DFT results

* TiHfSi4 (F222): GGA-PBEsol volume of the unit cell 355.9 Å³, number of formula units Z 4, volume per atom 14.83 Å³
* Au3Mo (R-3m): TM volume of the unit cell (hexagonal axes) 199.5 Å³, number of formula units Z 3
* Ni3Y2P (Fmmm): r²SCAN volume of the unit cell 814.6 Å³, number of formula units Z 8, volume per atom 16.97 Å³
* SiGe9 (I-4m2): r²SCAN volume of the unit cell 450.3 Å³, number of formula units Z 2
* PbTiCSe (R3m): rev-vdW-DF2 volume of the unit cell (hexagonal axes) 295.2 Å³, number of formula units Z 3, volume per atom 24.60 Å³
* Al2AgNi (Fm-3m): PET-OMat-S (machine-learned potential) volume of the unit cell 225.9 Å³, number of atoms in the cell 16
* InCdRhLi2 (R3m): r²SCAN+rVV10 volume of the unit cell (hexagonal axes, Z = 3) 248.2 Å³
* PtCs2C2 (P-3m1): r²SCAN+rVV10 volume of the unit cell 143.1 Å³, number of atoms in the cell 5